According to r²SCAN+rVV10, Y5Si3(0001)/Ti2AlC(0001) has a W_sep of 3.38 J m-2, a shortest interfacial contact distance of 2.61 Å and a contact potential of -1.44 eV.
According to r²SCAN+rVV10, tetragonal ZrO2(100)/ZrSe3(001), coincidence cell 2 has a W_sep of 0.561 J m-2, a shortest interfacial contact distance of 3.00 Å and an interface dipole potential of 0.738 eV.
According to r²SCAN+rVV10, LiC(101)/YOF(0001) has a W_sep of 0.44 J m-2, a shortest interfacial contact distance of 1.89 Å and an interface dipole potential of 0.01 eV.
According to r²SCAN+rVV10, YOF(0001)/BaAl2O4(0001) has a W_sep of 1.16 J m-2, a shortest interfacial contact distance of 1.77 Å and an interface dipole potential of -0.16 eV.
At the r²SCAN+rVV10 level, Bi12GeO20(110)/AlInAs2(112) [zincblende (110)] shows a W_sep of 0.76 J m-2, a shortest interfacial contact distance of 1.76 Å and an interface dipole potential of -1.29 eV.
At the r²SCAN+rVV10 level, hexagonal MoTe2(0001)/RbLaSe2(11-20) shows a W_sep of 0.33 J m-2, a shortest interfacial contact distance of 3.48 Å and an interface dipole potential of 0.34 eV.
According to r²SCAN+rVV10, two-layer AsI3 has a work of separation W_sep of 0.207 J m-2, an interfacial shear stiffness of 11.7 GPa/nm and a vdW gap between facing atomic planes of 3.40 Å.
According to r²SCAN+rVV10, Ge(100)/Bi2TeO5(100) has a W_sep of 0.76 J m-2, a shortest interfacial contact distance of 1.92 Å and an interface dipole potential of 1.38 eV.
According to r²SCAN+rVV10, Ta2Ni(211)/RbCaF3(100) (remark: this method failed a lab check: work of separation) has a W_sep of 1.01 J m-2.
According to r²SCAN+rVV10, Pm-3m BaZrO3(100) on Pm-3m UO3(100) has a W_sep of 1.52 J m-2, a shortest interfacial contact distance of 2.18 Å and an interface dipole potential of -3.62 eV.
According to r²SCAN+rVV10, Ba2TiO4(10-1)/Ta3N5(001) has a W_sep of 1.79 J m-2, a shortest interfacial contact distance of 1.92 Å and an interface dipole potential of -0.949 eV.
According to r²SCAN+rVV10, Ir4Si5(100)/NbAs(101) has a W_sep of 3.58 J m-2, a shortest interfacial contact distance of 2.45 Å and a contact potential of 0.36 eV.